Simulation summary

r2SCAN+rVV10 gives Mg3NF3(100) [Pm-3m] on a MoO3(100) [Pnma] substrate a work of separation of 0.47 J/m², a shortest distance across of 2.14 Å and an interface dipole of -1.46 eV. r2SCAN+rVV10 predicts that P63/mmc BN(0001) on Immm CsO(011) has a work of separation of 0.233 J/m², a shortest distance across of 3.44 Å and an interface dipole of 0.0744 eV. r2SCAN+rVV10 gives Li(100) [Im-3m] on a W2C(111) [Pbcn] substrate a work of separation of 2.66 J/m², a shortest distance across of 2.01 Å and a contact potential of -1.41 eV. r2SCAN+rVV10 predicts that NiPS3(001) [C2/m] on a ZnFe2O4(111) [Fd-3m] substrate has a work of separation of 0.75 J/m², a shortest distance across of 1.60 Å and an interface dipole of 0.03 eV.